Calculated properties

With DFT-r2SCAN, we obtain for K3LiGe4 (Pnma) a cell volume of 986.9 Å³ and a number of formula units Z of 4.

Calculations on Cs3FeO3 (C2/m) with r2SCAN+rVV10 yield a cell volume V (Z = 4) of 635.3 Å³ and a volume per atom of 22.69 Å³.

With WC, we obtain for CaO2 (Cmcm) a unit cell volume (Z = 4) of 166.8 Å³ and a volume per atom of 13.90 Å³.

With r2SCAN+U, we obtain for Na5W14O44 (P-1) a unit cell volume of 849.9 Å³ and a number of formula units Z of 1.

Calculations on ZnAl4As4Se (R3m) with DFT-r2SCAN yield a unit cell volume (hexagonal axes, Z = 3) of 685.8 Å³.

Calculations on MnNi (P4/mmm) with BEEF-vdW yield a unit cell volume (2 atoms) of 24.16 Å³.

With BLYP, we obtain for Sr2CaAg3 (P4/mmm) a unit cell volume (Z = 1) of 178.3 Å³.

Calculations on LaAgCoGe2 (I-4m2) with MACE-MPA-0 (machine-learned potential) yield a unit cell volume of 193.0 Å³ and a number of formula units Z of 2.

Calculations on WSn2 (P6_422) with DFT-PBE yield a cell volume (9 atoms) of 179.4 Å³ and a volume per atom of 19.93 Å³.

With DFT-r2SCAN, we obtain for Pt2Mo-type VNi2 (Immm) a volume of the unit cell (6 atoms) of 66.61 Å³ and a volume per atom of 11.10 Å³.

With DFT-PBE, we obtain for MoVC2 (P-3m1) a unit-cell volume (Z = 1) of 39.85 Å³.

With DFT-r2SCAN, we obtain for Ga2Al2SnO8 (C2/m) a cell volume (Z = 2) of 284.7 Å³.